Simulation summary

Y2HfN3 (P-3m1) was studied in DFT-r2SCAN, where its N(EF) including spin-orbit coupling equals 0.18 per eV per atom and its cohesive energy Ec including the spin-orbit interaction equals 6.73 eV per atom. Within DFT-r2SCAN, Pt2B (Fddd) is found to have an imaginary part of the dielectric constant due to interband transitions at 0.5 eV of 63, an imaginary part of the dielectric constant due to interband transitions at 0.75 eV of 44, an imaginary part of the dielectric constant due to interband transitions at 1 eV of 36, an imaginary part of the dielectric constant due to interband transitions at 1.25 eV of 30, an imaginary part of the dielectric constant due to interband transitions at 1.5 eV of 24 and an imaginary part of the dielectric constant due to interband transitions at 2 eV of 19.